First-principles data

HSE gives the complex formed by interstitial H and an O self-interstitial (H<sub>i</sub>–O<sub>i</sub>) in hexagonal lanthanum sesquioxide (space group P-3m1) a binding energy (positive if they attract) (H_i(+1) + O_i(0) → H_i–O_i(+1)) of 0.00 eV and a binding energy (positive if they attract) (H_i(+1) + O_i(-2) → H_i–O_i(-1)) of 0.90 eV.
r2SCAN+SOC gives Co6NiRh (space group P-6m2) a magnetic anisotropy constant of 0.41 MJ/m³, a magnetic anisotropy energy of 0.033 meV per magnetic atom, a magnetic anisotropy field of 0.64 T, a magnetic hardness parameter of 0.44, a bound on the energy product of 506 kJ/m³ and a spin magnetisation of 1.63 T.
r2SCAN+rVV10 gives C<sub>10</sub>H<sub>4</sub>Cl<sub>4</sub>N<sub>2</sub>O<sub>2</sub> (space group C2/c) a mean Bader charge (C) of 0.50 e, a mean Bader charge (H) of 0.14 e, a mean Bader charge (O) of -1.14 e, a mean Bader charge (N) of -1.24 e and a mean Bader charge (Cl) of -0.21 e.
r2SCAN with HSE06's shift predicts that amorphous Ge20Te67S13 (remark: a learned potential made the glass; this method failed a lab check: Tauc gap, between like materials) has a calculated Tauc gap of 0.663 eV.
r2SCAN+rVV10 gives lanthanum silver indium selenide (La<sub>2</sub>AgInSe<sub>5</sub>) (space group Pnma) a volume of 25.2 Å³/atom.
the study of adsorption in HSE06+D4 (starting from r2SCAN's structures) predicts that the (130) surface of BaSc2Te4 (space group Cmcm) has an adsorption energy of CO by HSE06+D4 of -0.76 eV.
r²SCAN gives Pb2(CO3)Br2 (space group P4/mbm) a mean phonon frequency (Pb) of 60 cm-1, a mean phonon frequency (C) of 977 cm-1, a mean phonon frequency (O) of 476 cm-1 and a mean phonon frequency (Br) of 81 cm-1.
HSE06+SOC gives holes in Li2PdO2 (space group Immm) a Seebeck coefficient at 900 K (doping 1e+18 per cm³) of 857 μV/K, a Seebeck coefficient at 900 K (doping 1e+19 per cm³) of 659 μV/K, a Seebeck coefficient at 900 K (doping 1e+20 per cm³) of 461 μV/K and a Seebeck coefficient at 900 K (doping 1e+21 per cm³) of 265 μV/K.
r²SCAN gives NbB<sub>2</sub> (niobium diboride) (space group I4<sub>1</sub>/amd) a permittivity at 633 nm (ε1) of -24 and a permittivity at 633 nm (ε2) of 15.
LDA predicts that the (11-20) facet of RbAlSbH (space group R3m) (slab thickness = 4.4 Å) (remark: doubtful: it includes the strain energy of another functional's geometry) has a surface energy of 0.43 J/m2.
r²SCAN predicts that glassy Fe<sub>66</sub>Co<sub>19</sub>P<sub>15</sub> (at.%) (remark: a learned potential made the glass; this method failed its lab check) has a vibrational thermal conductivity at 300 K of 0.92 W/(m K).
r2SCAN+rVV10 with HSE06 band edges predicts that the O vacancy (V<sub>O</sub>) in ilmenite-type TiSnO<sub>3</sub> (remark: further charges may be stable) has a zero phonon line (hole capture at charge 0) of 0.95 eV, a relaxation energy (hole capture at charge 0) of 0.58 eV, a mean phonon energy (hole capture at charge 0) of 52 meV, a lower bound on the Huang Rhys factor (hole capture at charge 0) of 11.2 and a classical barrier to nonradiative capture (hole capture at charge 0) of 0.06 eV.
HISS gives C<sub>4</sub>H<sub>5</sub>BrClN<sub>3</sub> (space group P-1) (at a pressure of 1.5 GPa) a calculated smallest direct gap of 3.687 eV.
CCSD(T) embedded in RPA+ predicts that H migration by the interstitial mechanism in Si3N4 (β-phase, charge -1) (remark: this method missed its lab check) has a migration barrier (along [0 0 1]) of 0.68 eV.
r²SCAN predicts that LuHCl (space group R-3m) has a phonon-limited resistivity at 300 K of 94.0 μΩ cm.
r2SCAN+SOC gives SnN<sub>2</sub>Se<sub>2</sub> (space group C2/m) a valence spin splitting of 0.00 meV, a valence spin splitting coefficient α of 0.00 eV Å, a conduction spin splitting of 0.00 meV and a conduction spin splitting coefficient α of 0.00 eV Å.
HSE predicts that cadmium beryllium selenide (CdBeSe<sub>2</sub>) (space group Pna2<sub>1</sub>) has an electronic permittivity of 5.91, a refractive index of 2.43, a birefringence of 0.056, a reflectance below the gap of 0.174 and an electronic polarisability of 13.2 Å³ per formula unit.
r2SCAN+rVV10 predicts that osmium selenide (OsSe<sub>6</sub>) (space group P2<sub>1</sub>) has a volume of 24.0 Å³/atom.
PBE0 predicts that the Si vacancy (V<sub>Si</sub>) in alpha-quartz silicon(IV) oxide (space group P3<sub>2</sub>21) (remark: v_Si(-3) may not be converged; v_Si(-4) may not be converged) has a transition level above valence band (-3/-4) of 5.83 eV.
r2SCAN+rVV10 gives KAgPu2Cl8 (space group P2/m) an electron mass (along b) of 32 m_e.
GGA-PBEsol gives ordered ZrTaSi<sub>0.25</sub>Ge<sub>0.75</sub> (space group Pm) a volume of 17.9 Å³/atom.
BLYP gives the (100) surface of HfNiGe2 (space group Pmn21) (7.8 Å film) (remark: doubtful: it includes the strain energy of another functional's geometry) a surface energy of 0.76 J/m2.
r²SCAN gives lanthanum palladium antimonide (La<sub>3</sub>Pd<sub>4</sub>Sb<sub>4</sub>) (space group Immm) an interband ε2 (3 eV) of 14 and an interband ε2 (5 eV) of 7.8.
r2SCAN+rVV10 predicts that chromium titanium sulfide (CrTiS<sub>4</sub>) (space group P2/m) has an energy of formation of -1.12 eV/atom.